With r²SCAN+rVV10, harmonic, we obtain for orthorhombic Cu2GeSe3 (Imm2, #44) (element: Ge) a vibrational entropy at 298 K by r2SCAN of 221.4 J/(mol K), a mean frequency of Ge's vibrations by r2SCAN of 179 cm⁻¹ and a mean force constant of Ge by r2SCAN of 165 N/m. As measured, it has a standard entropy of 233.3 J/(mol K) (298 K, EMF).